First-principles data

CrVO4-type iron orthovanadate, gap: HSE06, wavelength: 193, thickness: 500 by r2SCAN+U with independent particles and HSE06's gap, where absorption reaches 1 per μm → photon energy at which the absorption coefficient reaches 1 μm⁻¹ 3.57 eV
La$_2$SnAs in Cmcm by r2SCAN+rVV10 → mean atomic volume 30.8 Å³ per atom
TiV5Ga2 in P-4m2 by DFT-r2SCAN → real part of the relative permittivity at 633 nm 5.7, imaginary dielectric function ε$_2$(633 nm) 26
Ti$_2$Ni$_2$Cu$_2$GaAl in P$\bar{4}$m2 by DFT-r2SCAN → spectral position of the reflectivity minimum 620 nm, dip reflectivity R$_{dip}$ 41 %